First-principles data

[r2SCAN meta-GGA] Ti4NiSb2 (I4/mcm, no. 140): principal component of the electric field gradient at the titanium site = 2.15 ×10²¹ V/m², electric field gradient asymmetry η at the titanium nucleus = 0.30, size of the Ti NMR quadrupolar coupling CQ = 12.8 MHz, highest-frequency Ti NQR line = 2.73 MHz, principal component of the electric field gradient at the nickel site = 1.53 ×10²¹ V/m², electric field gradient asymmetry η at the nickel nucleus = 0.00
[r2SCAN+rVV10] Rb3Na3MgBr8 (R-3m, no. 166): principal component of the electric field gradient at the rubidium site = -5.04 ×10²¹ V/m², electric field gradient asymmetry η at the rubidium nucleus = 0.01, size of the Rb NMR quadrupolar coupling CQ = 16.3 MHz, highest-frequency Rb NQR line = 8.14 MHz, principal component of the electric field gradient at the sodium site = 0.32 ×10²¹ V/m², electric field gradient asymmetry η at the sodium nucleus = 0.16
[r2SCAN meta-GGA] V2GaN (P63/mmc, no. 194): principal component of the electric field gradient at the vanadium site = 0.56 ×10²¹ V/m², electric field gradient asymmetry η at the vanadium nucleus = 0.95, size of the V NMR quadrupolar coupling CQ = 0.707 MHz, highest-frequency V NQR line = 0.137 MHz, principal component of the electric field gradient at the gallium site = -13.6 ×10²¹ V/m², electric field gradient asymmetry η at the gallium nucleus = 0.09
[r2SCAN meta-GGA] Y3Ru3InGa8 (Pm-3m, no. 221): principal component of the electric field gradient at the indium site = 0.00 ×10²¹ V/m², principal component of the electric field gradient at the gallium site = 10.5 ×10²¹ V/m², electric field gradient asymmetry η at the gallium nucleus = 0.00, size of the Ga NMR quadrupolar coupling CQ = 43.5 MHz, highest-frequency Ga NQR line = 21.8 MHz